Calculated properties

At the r²SCAN+U level, MgGaVO4 (space group Imma) shows a net magnetization of 0.00 μ_B/atom.
According to PBEsol+SOC, KGdS2 (space group R-3m) has a net magnetization of 1.74 μ_B/atom.
At the r²SCAN level, monoclinic Zn<sub>8</sub>TeSe<sub>2</sub>S<sub>5</sub> (space group C2) shows a net magnetization of 0.00 μ_B/atom.
According to r²SCAN, tetragonal Sr<sub>2</sub>InAlO<sub>5</sub> (space group I4/mmm) has a net magnetization of 0.00 μ_B/atom.
According to r²SCAN, CsRbZnTiO4 (space group I-4) has a net magnetization of 0.00 μ_B/atom.
According to LDA+SOC, trigonal ReSnS<sub>2</sub>Se<sub>2</sub> (space group P-3m1) has a net magnetization of 0.01 μ_B/atom.
At the r²SCAN level, orthorhombic CaIrSi (space group Pnma) shows a net magnetization of 0.00 μ_B/atom.
At the r²SCAN+U level, cubic BaSrCeFeO<sub>6</sub> (space group F-43m) shows a net magnetization of 0.40 μ_B/atom.
According to r²SCAN, trigonal Hf<sub>4</sub>B<sub>2</sub>N<sub>3</sub> (space group P-3m1) has a net magnetization of 0.00 μ_B/atom.
At the PBEsol level, tetragonal YCo<sub>2</sub>B<sub>2</sub> (space group I4/mmm) shows a net magnetization of 0.00 μ_B/atom.
According to r²SCAN+rVV10, orthorhombic Ag<sub>6</sub>Au<sub>2</sub>Te<sub>3</sub>S (space group Imm2) has a net magnetization of 0.00 μ_B/atom.
According to r²SCAN+U, Ba2MnSi2O7 (space group P-421m) has a net magnetization of 0.00 μ_B/atom.
At the PBE0 level, orthorhombic Th<sub>2</sub>S<sub>3</sub> (space group Pnma) shows a net magnetization of 0.00 μ_B/atom.
According to r²SCAN, Y3Ni2 (space group Cmmm) has a net magnetization of 0.12 μ_B/atom.
At the r²SCAN level, monoclinic Eu<sub>2</sub>Ta<sub>2</sub>O<sub>7</sub>Cl<sub>2</sub> (space group C2/m) shows a net magnetization of 0.92 μ_B/atom.
At the r²SCAN+U+rVV10 level, monoclinic Sr<sub>2</sub>CoO<sub>3</sub>Br (space group P2<sub>1</sub>/m) shows a net magnetization of 0.00 μ_B/atom.